Task: estimate the r2SCAN result for CrPd9In2 (space group P4/mmm).
Answer: Cr–Pd nearest-neighbor distance 2.74 angstrom, Pd–Pd nearest-neighbor distance 2.74 angstrom and Pd–In nearest-neighbor distance 2.80 angstrom

Task: estimate the r²SCAN+rVV10 result for LuYTe3 (space group C2).
Answer: calculated band gap 0.81 eV

Task: estimate the r2SCAN result for a chemically disordered alloy of Ca₀.₅Sr₀.₅Rh₂Ge₂ (space group I4/mmm, tetragonal).
Answer: mean first-shell distance R for Ca–Rh pairs 3.36 angstrom, mean first-shell distance R for Ca–Ge pairs 3.24 angstrom, mean first-shell distance R for Sr–Rh pairs 3.38 angstrom and mean first-shell distance R for Sr–Ge pairs 3.27 angstrom

Q: What does r2SCAN give for NaSeO2Cl (space group P21/m)?
A: The electric field gradient V_zz at Cl is -1.34 ×10²¹ V/m², the (V_xx − V_yy)/V_zz at the Cl site is 0.92, the absolute value of eQV_zz/h at the chlorine nucleus is 2.64 MHz and the highest-frequency Cl NQR line is 1.49 MHz.

Q: What does r²SCAN+rVV10 give for PaPuSe₄ (space group P4/mmm, tetragonal)?
A: The Pa-6d N(E_F) per eV per Pa atom is 0.010, the Pa-5f N(E_F) per eV per Pa atom is 0.43, the Pu-6d N(E_F) per eV per Pu atom is 0.024, the Pu-5f N(E_F) per eV per Pu atom is 0.15 and the Se-4p N(E_F) per eV per Se atom is 0.009.

Q: What does PBEsol give for BaCa₄Te₅ (space group C2/m, monoclinic) (biaxially strained by -4.5% in the (001) plane, cell otherwise fixed)?
A: The mean nearest-neighbor separation is 3.054 angstrom, the shortest Ba–neighbor distance in the first coordination shell is 3.251 angstrom and the longest Ba bond length in the first coordination shell is 3.326 angstrom.

Task: estimate the TASK result for At₂ClLa (space group R3m, rhombohedral) (biaxially strained by +3% in the (0001) plane, cell otherwise fixed).
Answer: harmonic average of the effective mass of holes over crystal directions 0.743 mₑ

Q: What does PET-MAD-S 1.6 (machine-learned potential) give for CaGaIr₂Y (space group Imm2, orthorhombic) (+4.5% shear deformation between [001] and [100])?
A: The elastic strain energy is 5.192 meV atom⁻¹ and the shear stress is 1.882 GPa.

Q: What does r2SCAN give for NiPt₃W (space group C2/c, monoclinic)?
A: The CIE 1976 lightness is 83, the CIELAB a* is 0.00, the b* coordinate in CIELAB colour space is -1 and the CIE 1976 a,b chroma is 1.

Q: What does r2SCAN give for OsPTi (space group P-62m, hexagonal)?
A: The ρ_calc is 10.8 g/cm³.

Task: estimate the r2SCAN result for BaSr₁₂ (space group I4/m, tetragonal).
Answer: atomic volume 58.1 Å3/atom

Task: estimate the r²SCAN+rVV10 result for C₈H₂₄O₁₂Si₈ (space group R-3, rhombohedral).
Answer: n-type DOS effective mass 0.57 mₑ, electron effective density of states (Nc) at 300 K 1.1e+19 per cm³, energy difference between the first and second conduction bands 1.55 eV, m*_DOS,h 15 mₑ, hole effective density of states (Nv) at 300 K 1.5e+21 per cm³ and valence-band separation E_v1 − E_v2 0.43 eV

Task: estimate the r2SCAN result for Ag-site Au in Ag₂AlCuSc₄ (space group R-3m, rhombohedral) (site fraction 1/8).
Answer: density of electronic states g(E) within roughly 0.4 eV on either side of the Fermi level 0.724 states/eV per atom

Task: estimate the r2SCAN result for Ni5RhGa2 (space group Pbam).
Answer: Ni–Ga nearest-neighbor distance 2.47 angstrom, Ni–Ni nearest-neighbor distance 2.49 angstrom and Rh–Ga nearest-neighbor distance 2.53 angstrom

Q: What does r2SCAN give for winstanleyite (titanium tellurite)?
A: The high-frequency edge of the phonon DOS is 863 cm^-1, the phonon band centre is 347 cm^-1, the Θ_D from the first moment of the phonon DOS is 666 K, the largest frequency gap in the phonon band structure is 46 cm^-1, the phonon zero-point energy E_ZP is 64.6 meV atom⁻¹ and the specific heat c_v at 298 K is 0.413 J g⁻¹ K⁻¹.

Q: What does r2SCAN give for BiLaPd₄ (space group F-43m, cubic)?
A: The La 5d orbital occupancy per atom is 2.1, the occupied La 5d band centre relative to E_F is -2.89 eV, the La 4f orbital occupancy per atom is 0.2, the occupied La 4f band centre relative to E_F is -1.84 eV, the Pd 4d orbital occupancy per atom is 9.3 and the occupied Pd 4d band centre relative to E_F is -2.70 eV.

Q: What does r²SCAN+rVV10 give for Au₂Sb₄Sr₃Zn₂ (space group P-3m1, trigonal)?
A: The G is 27.4 GPa, the elastic modulus (E) is 70.2 GPa, the ν is 0.28, the ρ_calc is 7.00 g/cm³, the bulk modulus of elasticity is 51.1 GPa and the universal anisotropy factor A_U is 0.74.

Q: What does r²SCAN+rVV10 give for hexagonal Si₃N₄(10-10) deposited on rhombohedral NaInS₂(10-14)?
A: The ideal work of separation is 1.44 J/m^2, the minimum distance across the interface d_min is 2.10 angstrom and the interface dipole is 0.196 eV.

Task: estimate the r2SCAN result for Ca₄O₆Rh (space group R-3c, rhombohedral).
Answer: Ca-3d N(E_F) per eV per Ca atom 0.012, Rh-4d N(E_F) per eV per Rh atom 0.65 and O-2p N(E_F) per eV per O atom 0.081

Q: What does r²SCAN+rVV10 give for amorphous Zr36Al26La26Ti12 oxide (remark: a learned potential made the glass)?
A: The electronic contribution to the dielectric constant is 4.14 and the static dielectric constant is 20.0.

Task: estimate the HSE06 with spin–orbit coupling result for hole-type charge carriers in Ba₂NO₃P (space group Pnma, orthorhombic).
Answer: Seebeck coefficient S at T = 300 K and doping concentration 1e+18 cm⁻³ 637 μV/K, Seebeck coefficient S at T = 300 K and doping concentration 1e+19 cm⁻³ 439 μV/K, Seebeck coefficient S at T = 300 K and doping concentration 1e+20 cm⁻³ 246 μV/K and Seebeck coefficient S at T = 300 K and doping concentration 1e+21 cm⁻³ 84 μV/K

Task: estimate the r²SCAN+rVV10 result for C₅H₅NO₃SZn (space group P2₁/c, monoclinic).
Answer: C 2p orbital occupancy per atom 2.9, centre of gravity of the occupied C 2p states with respect to the top of the valence band -5.30 eV, O 2p orbital occupancy per atom 5.0, centre of gravity of the occupied O 2p states with respect to the top of the valence band -3.56 eV, S 3p orbital occupancy per atom 2.1 and centre of gravity of the occupied S 3p states with respect to the top of the valence band -5.16 eV

Q: What does r²SCAN+rVV10 give for Tl2CeI4Br2 (space group C2/m)?
A: The calculated band gap is 0.95 eV.

Q: What does optPBE-vdW give for a (11-20)-oriented surface of caesium nickel bromide (CsNiBr₃) (space group P6₃/mmc, hexagonal) (14.8 Å thin film)?
A: The net magnetic moment μ is 0.40 μB per atom.

Task: estimate the r²SCAN shifted to the HSE06 gap result for dipotassium barium hexanitrocuprate(II) (K₂BaCu(NO₂)₆) (space group Fmmm, orthorhombic).
Answer: calculated absorption onset energy minus bandgap 0.07 eV, absorption threshold for vertical transitions at α = 10 μm⁻¹ 4.36 eV, direct absorption coefficient at 589 nm 0.00 per μm and maximum theoretical PV efficiency for a 0.5-micrometer-thick absorber (direct absorption only) 4.1 %

Q: What does r2SCAN give for the (20-1) surface of Eu2Os3B5 (space group C2) (ending in half a plane of B over Eu)?
A: The site-projected magnetic moment of the outermost Eu atoms is 6.77 μ_B.

Task: estimate the HSE06 with spin–orbit coupling result for electron transport in RhSnTa (space group F-43m, cubic).
Answer: highest power factor normalised by the relaxation time at 300 K 7.6 ×10¹⁰ W/(m K² s), highest power factor normalised by the relaxation time at 600 K 21 ×10¹⁰ W/(m K² s) and highest power factor normalised by the relaxation time at 900 K 48 ×10¹⁰ W/(m K² s)

Q: What does r2SCAN give for strontium orthoplumbate (Sr₂PbO₄) (space group Pbam, orthorhombic) (temperature: 300 K)?
A: The frequency at which the normalised accumulated lattice thermal conductivity for 100 nm crystallites reaches 50% is 74 cm^-1 and the frequency at which the normalised accumulated lattice thermal conductivity for 100 nm crystallites reaches 90% is 176 cm^-1.

Task: estimate the r2SCAN result for Cd3Hg2Zn3S8 (space group P3m1) (at 3 GPa).
Answer: lowest zone-centre optic mode frequency (negative when imaginary) 12.52 cm^-1

Q: What does r²SCAN with spin–orbit coupling give for electrons in Bi3Te2S (space group P-3m1) (remark: The undoped crystal's own electrons and holes change the coefficient by 10 μV/K or more up to 10²⁰ per cm³ at 300 K, up to 10²⁰ at 600 K and up to 10²¹ at 900 K, and the second set's often at heavier doping and lower temperature too. Those values, of which some even have their sign reversed, hang on the gap, and on giving electrons and holes the same relaxation time. r2SCAN usually makes a gap too narrow. HSE06 gives these bands a gap of 0.04 eV)?
A: The Seebeck coefficient S at T = 900 K and doping concentration 1e+20 cm⁻³ is -28 μV/K and the Seebeck coefficient S at T = 900 K and doping concentration 1e+21 cm⁻³ is -78 μV/K.

Q: What does HSE06 give for gallium(II) oxide (GaO) (space group Immm, orthorhombic)?
A: The calculated band gap is 3.11 eV.

Q: What does r2SCAN give for AuNaTe₂ (space group C2/m, monoclinic) (biaxially strained by +2% in the (001) plane, cell otherwise fixed)?
A: The density of electronic states g(E) within roughly 0.2 eV on either side of the Fermi level is 0.166 states/eV per atom, the average Fermi velocity is 8.325 10⁵ m/s, the elastic strain energy is 5.688 meV atom⁻¹ and the average in-plane normal stress (+ tensile, − compressive) is 1.389 GPa.